hexagonal dinickel phosphide in P-62m, No. 189; SevenNet-l3i5 (machine-learned potential); unit cell volume (Z = 3): 100.0 Å³; volume per atom: 11.11 Å³
monoclinic potassium chlorate; DFT-r2SCAN; volume of the unit cell (Z = 2): 171.1 Å³
monoclinic ordered Zn0.5Cd0.5GeN2 in Pc, No. 7; SevenNet-0 (machine-learned potential); cell volume V: 202.6 Å³; number of atoms in the cell: 16; volume per atom: 12.66 Å³
Sr2Ir2GaGe in P4mm; PET-OMAD-S (machine-learned potential); cell volume V (Z = 1): 135.0 Å³; volume per atom: 22.50 Å³
LiCoBeSi in F-43m; DFT-r2SCAN; cell volume V: 158.9 Å³; number of atoms in the cell: 16
rhombohedral BaLaFe2O6 in R32, No. 155; DFT-PBEsol; cell volume (hexagonal axes): 345.1 Å³; number of formula units Z: 3
orthorhombic ordered Ga0.5Al0.5N in Pmc2_1, No. 26; PET-OMat-S (machine-learned potential); unit cell volume (8 atoms): 89.42 Å³; volume per atom: 11.18 Å³
PbFe2SnO6 in Pmn21; DFT-PBEsol (remark: not the ground state); unit-cell volume: 222.9 Å³; number of formula units Z: 2; volume per atom: 11.14 Å³
zinc-blende InAs in F-43m; SCAN; unit cell volume (8 atoms): 226.7 Å³
thenardite (Na2SO4) in Fddd; DFT (LDA); conventional cell volume: 661.4 Å³; number of atoms in the cell: 56; volume per atom: 11.81 Å³
TiMo3Mn6Ge2 in P3m1; DFT-r2SCAN; volume of the conventional unit cell: 162.7 Å³; number of formula units Z: 1
hexagonal Sr2In in P-62m, No. 189; PET-OMAD-S (machine-learned potential); cell volume V (Z = 3): 348.3 Å³
orthorhombic TlInCuCl2Br2 in Cmmm, No. 65; PET-MAD-S 1.6 (machine-learned potential); volume of the conventional unit cell (Z = 4): 743.2 Å³
zinc-blende aluminum nitride; MEAM (force field); unit cell volume: 83.17 Å³; number of formula units Z: 4
tetragonal BaBeB5 in P4mm, No. 99; DFT-r2SCAN; unit-cell volume: 84.14 Å³; number of atoms in the cell: 7
cubic ZrRhP in F-43m, No. 216; DFT-PBEsol; cell volume V (12 atoms): 207.4 Å³
Cs3Bi3Te2SSe3 in Cm; PET-OMat-S (machine-learned potential); unit cell volume: 884.4 Å³; number of formula units Z: 2
Nb2O5 in Pmm2; DFT-PBEsol; cell volume: 172.2 Å³; number of formula units Z: 2
Y4H11F in Cm; PET-MAD-S 1.6 (machine-learned potential); cell volume: 316.5 Å³; number of atoms in the cell: 32
rutile hafnium oxide in P4_2/mnm, No. 136; DFT-PBEsol; volume of the unit cell: 74.80 Å³; number of atoms in the cell: 6; volume per atom: 12.47 Å³
rhombohedral KSrP in R-3m, No. 166; DFT-PBEsol; cell volume (hexagonal axes, Z = 6): 600.3 Å³
Pb2ScNbO6 in Amm2; DFT-PBEsol; unit cell volume: 273.1 Å³; number of atoms in the cell: 20
Ti4NiSi in P4/mcc; DFT-r2SCAN; volume of the unit cell: 183.0 Å³; number of formula units Z: 2
monoclinic Ca2Ti3O8 in C2/m, No. 12; DFT-r2SCAN; conventional cell volume: 319.3 Å³; number of atoms in the cell: 26; volume per atom: 12.28 Å³